DFT results

Q: What does PBEsol+DMFT give for Ni2Au in P-3m1 (on the lattice of Rh2Au)?
A: The maximum PM-phase persistent d-shell moment is 0.559 μB, the maximum instantaneous local moment of a d shell is 1.044 μB and the quasiparticle mass renormalization is 4.074.

Q: What does PBEsol+DMFT give for orthorhombic Ga8MnY2 in Cmmm, orthorhombic?
A: The maximum PM-phase persistent d-shell moment is 1.618 μB and the maximum instantaneous local moment of a d shell is 2.402 μB.

Task: estimate the PBEsol+DMFT result for trigonal ordered Hf0.2Ti0.8S0.6Se1.4 in P3m1, trigonal.
Answer: maximum PM-phase persistent d-shell moment 0.056 μB, maximum instantaneous local moment of a d shell 1.468 μB and quasiparticle mass renormalization 1.085

Task: estimate the PBEsol+DMFT result for hexagonal Pt6FeV2 in P-62m, hexagonal (remark: not the ground state).
Answer: maximum PM-phase persistent d-shell moment 2.218 μB and maximum instantaneous local moment of a d shell 2.616 μB